crystal & symmetry & method & result \\
\hline
SnSb6Te10 & R-3m & r2SCAN+D3(BJ)-ATM & conventional cell volume (hexagonal axes) 1675 Å³; number of atoms in the cell 51; volume per atom 32.85 Å³ \\
Ga3AlN4 & C2/m, monoclinic & MACE-MPA-0 (machine-learned potential) & conventional cell volume 150.3 Å³; number of atoms in the cell 16 \\